Calculated properties

| Crystal | Space group | System | Method | Remark | Result |
|---|---|---|---|---|---|
| CdMn3Se2Te2 | R3m | at 1.5 GPa | DFT-PBEsol | not the ground state | DOS near E_F (about ±0.2 eV) 0.418 states/eV per atom; near-E_F spin polarization -48.50 %; maximum spin magnetic moment on a single atom 4.302 μB |
| CoNi₃Pd₄ | R3m, no. 160 | using the CoNi₃Cu₄ cell parameters | DFT-PBEsol | - | DOS near E_F (about ±0.2 eV) 1.243 states/eV per atom; near-E_F spin polarization -57.76 %; maximum spin magnetic moment on a single atom 1.782 μB |
| Ta₆GaSb | Pm3̄, no. 200 | - | mBEEF | - | DOS near E_F (about ±0.2 eV) 1.140 states/eV per atom |
| Zr3Mo | Immm | - | OFR2 | - | DOS near E_F (about ±0.2 eV) 1.054 states/eV per atom; average v_F 3.630 10⁵ m/s |
| LaPdAuSn2 | P4/nmm | +0.75% uniaxial strain along [110] | DFT-PBEsol | - | DOS near E_F (about ±0.2 eV) 0.402 states/eV per atom; strain energy E_s 0.267 meV atom⁻¹; applied uniaxial stress (σ > 0 for tension) 0.500 GPa |
| Hg2STe | R3m | - | DFT-PBEsol | - | DOS near E_F (about ±0.2 eV) 0.085 states/eV per atom |
| L12 Ni₃Sn | Pm3̄m, no. 221 | uniaxially strained by +1.6% along [001] | DFT (LDA) | - | DOS near E_F (about ±0.2 eV) 0.660 states/eV per atom; average v_F 1.605 10⁵ m/s; strain energy E_s 1.700 meV atom⁻¹; applied uniaxial stress (σ > 0 for tension) 2.993 GPa |
| YMo2Si2C | P4/mmm | - | DFT-PBEsol | - | DOS near E_F (about ±0.2 eV) 0.518 states/eV per atom; Hill shear modulus 85.46 GPa; Hill-averaged Young's modulus 222.8 GPa; C11 425.9 GPa; C12 82.40 GPa; C13 99.45 GPa |
| Ni₂AuCuSn₄ | P3̄m1, no. 164 | - | DFT-HSE06 | - | DOS near E_F (about ±0.2 eV) 0.313 states/eV per atom |
| Nb5Te4 | I4/m | (101) surface, 10.3 Å film | SOGGA | - | DOS near E_F (about ±0.2 eV) 0.597 states/eV per atom |
| Ca₄Ir₂Rh₂AlGa | C2, no. 5 | - | DFT-HSE06 | - | DOS near E_F (about ±0.2 eV) 0.296 states/eV per atom |
| ScHfBi | I4/mmm, no. 139 | - | optPBE-vdW | - | DOS near E_F (about ±0.2 eV) 1.033 states/eV per atom |
| CrMn3 | Pm-3m | - | r2SCAN+SOC | - | DOS near E_F (about ±0.2 eV) 1.163 states/eV per atom |
| delta-hafnium nitride | - | - | WC | - | DOS near E_F (about ±0.2 eV) 0.304 states/eV per atom; average v_F 10.86 10⁵ m/s |
| Zr₄Si₂CN | P3̄m1, no. 164 | using the Ti₄Si₂CN cell parameters | DFT-HSE06 | - | DOS near E_F (about ±0.2 eV) 0.252 states/eV per atom; Hill shear modulus 171.6 GPa; Hill-averaged Young's modulus 450.4 GPa; C11 533.5 GPa; C12 286.2 GPa; C13 341.4 GPa |
| ScMnPb | P6₃/mmc, no. 194 | - | rev-vdW-DF2 | - | DOS near E_F (about ±0.2 eV) 0.971 states/eV per atom; near-E_F spin polarization -55.67 %; maximum spin magnetic moment on a single atom 3.226 μB |
| rutile ruthenium dioxide | - | - | r2SCAN+SOC | - | DOS near E_F (about ±0.2 eV) 0.505 states/eV per atom |
| Ba₂Zn₂Al | Immm, no. 71 | using the Sr₂Zn₂Al cell parameters | DFT-r2SCAN | - | DOS near E_F (about ±0.2 eV) 0.648 states/eV per atom |
| BaLaMn₂S₅ | P4/mmm, no. 123 | +1.5% isotropic strain within the (001) plane | DFT-PBEsol | - | DOS near E_F (about ±0.2 eV) 0.306 states/eV per atom; near-E_F spin polarization 6.81 %; maximum spin magnetic moment on a single atom 3.778 μB; magnetocrystalline anisotropy energy (MAE, easy axis positive) 0.013 meV atom⁻¹; magnetocrystalline anisotropy energy density (positive for an easy axis) 0.095 MJ/m³; μ_orb of the most magnetic element 0.001 μB |
| gray antimony (Sb) | - | -1% isotropic strain within the (112̄0) plane | DFT-PBEsol | doubtful: the k-mesh, or the interpolation on it, may be too coarse | DOS near E_F (about ±0.2 eV) 0.083 states/eV per atom |
| W₂Mo₂CrN₅ | P3m1, no. 156 | uniaxially strained by +0.75% along [0001] | TPSS | - | DOS near E_F (about ±0.2 eV) 0.677 states/eV per atom |
| ZrTa₂Nb₃ | P4/mmm, no. 123 | (110) surface, film thickness 4.7 Å | HSEsol | doubtful | DOS near E_F (about ±0.2 eV) 1.027 states/eV per atom |
| Nb2W | - | (001) film, about 10 Å thick | optPBE-vdW | - | DOS near E_F (about ±0.2 eV) 1.253 states/eV per atom |
| Ir4Ni | I4/m | (100) surface, 14.9 Å film | DFT-r2SCAN | - | DOS near E_F (about ±0.2 eV) 1.242 states/eV per atom |